Calculations on Nb3Te2 (space group I4/mmm, No. 139) with vdW-DF-cx yield a volume of the conventional unit cell of 219.6 Å³, a number of atoms in the cell of 10 and a volume per atom of 21.96 Å³.
With PBE+D3(BJ), we obtain for ordered AlTe0.25Se0.375S0.375 (space group P3m1, No. 156) a volume of the conventional unit cell (16 atoms) of 394.3 Å³.
Calculations on Al2AsIn2N2P (space group P1, No. 1) with r²SCANh yield a volume of the conventional unit cell (8 atoms) of 139.2 Å³.
Calculations on AsInS4 (space group I-4, No. 82) with HSEsol yield a volume of the conventional unit cell (Z = 2) of 305.4 Å³.
With DFT-r2SCAN, we obtain for Sr2Zn2Al (space group Immm) a volume of the conventional unit cell of 264.7 Å³ and a number of formula units Z of 2.
With PET-OMat-S (machine-learned potential), we obtain for Sc2ZrMg (space group Pmmm) a volume of the conventional unit cell (4 atoms) of 94.74 Å³.
Calculations on CaSeSnTe (space group Pmm2, No. 25) with DFT-PBEsol yield a volume of the conventional unit cell of 116.0 Å³ and a number of atoms in the cell of 4.
With DFT-r2SCAN, we obtain for orthorhombic chromium(III) vanadate a volume of the conventional unit cell of 274.6 Å³ and a number of atoms in the cell of 24.
With DFT-r2SCAN, we obtain for CoSb2W (space group P63/mmc, No. 194) a volume of the conventional unit cell (8 atoms) of 146.6 Å³ and a volume per atom of 18.32 Å³.
Calculations on ordered Zr0.5Ti0.5Ge2 (space group F222, No. 22) with DFT-r2SCAN yield a volume of the conventional unit cell (24 atoms) of 408.2 Å³.
Calculations on NbW3 (space group Fm-3m, No. 225) with PET-OMAD-S (machine-learned potential) yield a volume of the conventional unit cell (16 atoms) of 257.5 Å³.
With DFT-HSE06, we obtain for Te (space group R-3) a volume of the conventional unit cell (hexagonal axes) of 688.2 Å³ and a number of atoms in the cell of 18.
Calculations on Sr2YNi3O7 (space group Pmm2) with PBE+U yield a volume of the conventional unit cell of 168.1 Å³, a number of formula units Z of 1 and a volume per atom of 12.93 Å³.
With HISS, we obtain for ordered Sr0.5Ca1.5Pt2Ga (space group C2, No. 5) a volume of the conventional unit cell of 439.2 Å³ and a number of atoms in the cell of 20.
Calculations on CdI2-type platinic oxide with r²SCAN+D4 yield a volume of the conventional unit cell of 34.77 Å³ and a number of formula units Z of 1.
Calculations on CHfN2Ti2 (space group Imm2, No. 44) with HSE03 yield a volume of the conventional unit cell of 124.8 Å³ and a number of formula units Z of 2.
With DFT-r2SCAN, we obtain for AlNb2W (space group P4/mmm, No. 123) a volume of the conventional unit cell (Z = 1) of 67.52 Å³ and a volume per atom of 16.88 Å³.
Calculations on CaTe3Th (space group C2/m, No. 12) with DFT-r2SCAN yield a volume of the conventional unit cell (Z = 4) of 780.8 Å³.
With DFT-PBEsol, we obtain for Cu4Zn5 (space group I4/mmm, No. 139) a volume of the conventional unit cell of 225.7 Å³ and a number of formula units Z of 2.
With rev-vdW-DF2, we obtain for S2SeSn4Te (space group Pm, No. 6) a volume of the conventional unit cell of 441.6 Å³, a number of formula units Z of 2 and a volume per atom of 27.60 Å³.
Calculations on Ca2Ru3Ir2B4 (space group Fmmm) with DFT-r2SCAN yield a volume of the conventional unit cell of 607.6 Å³ and a number of formula units Z of 4.
Calculations on CsCl-type RuSc with DFT-PBE yield a volume of the conventional unit cell of 33.05 Å³ and a number of atoms in the cell of 2.
Calculations on MgO8Ti5 (space group F-43m, No. 216) with DFT-r2SCAN yield a volume of the conventional unit cell (Z = 4) of 609.3 Å³.
With PBE+D3, we obtain for rubidium graphite (RbC8) (space group Fddd, No. 70) a volume of the conventional unit cell (Z = 8) of 957.6 Å³ and a volume per atom of 13.30 Å³.